cubic beryllium tungstate (F-43m) was studied in PBEsol, where its cell volume V equals 477.8 Å³ and its number of atoms in the cell equals 24. Cd3S2Se (Pmn21) was studied in PET-OMAD-S (machine-learned potential), where its cell volume V (12 atoms) equals 309.7 Å³. rhombohedral zinc metasilicate (R3c) was studied in r2SCAN, where its unit cell volume (hexagonal axes) equals 251.8 Å³ and its number of formula units Z equals 6. Within r2SCAN, AgCuSe (P4/nmm) is found to have a volume of the conventional unit cell of 105.3 Å³, a number of formula units Z of 2 and a volume per atom of 17.55 Å³. Within r2SCAN, NaCl-type thorium monosulfide is found to have a cell volume (Z = 4) of 187.4 Å³. Within r2SCAN, Zr3Pd4P4 (I-42m) is found to have a cell volume of 381.5 Å³, a number of formula units Z of 2 and a volume per atom of 17.34 Å³. zinc blende Sn0.5Ge0.5 was studied in LDA, where its volume of the unit cell equals 225.2 Å³ and its number of atoms in the cell equals 8. tetragonal Fe2Pr2O3Se2 (I4/mmm) was studied in r2SCAN, where its conventional cell volume (18 atoms) equals 301.1 Å³. Within PBE, hcp cobalt is found to have a unit cell volume of 21.75 Å³ and a number of atoms in the cell of 2. Within r2SCAN+rVV10, monoclinic Pb4Ca2BaS7 (C2/m) is found to have a cell volume V of 738.6 Å³, a number of formula units Z of 2 and a volume per atom of 26.38 Å³. Within r2SCAN, CsSrBi (P4/nmm) is found to have a unit cell volume of 303.6 Å³, a number of formula units Z of 2 and a volume per atom of 50.61 Å³. trigonal Nb4S3Se3Te2 (P3m1) was studied in rev-vdW-DF2, where its unit-cell volume equals 265.7 Å³ and its number of formula units Z equals 1. triclinic VTi4 (P-1) was studied in r2SCAN, where its volume of the unit cell (Z = 1) equals 83.80 Å³. cubic titanium disulfide was studied in PET-OMat-S (machine-learned potential), where its conventional cell volume equals 948.9 Å³, its number of atoms in the cell equals 48 and its volume per atom equals 19.77 Å³. tetragonal Zr3HfSe8 (P-4m2) was studied in PBEsol, where its unit cell volume equals 278.2 Å³ and its number of formula units Z equals 1. MgIr4 (I4/m) was studied in r2SCAN, where its unit-cell volume (10 atoms) equals 144.1 Å³.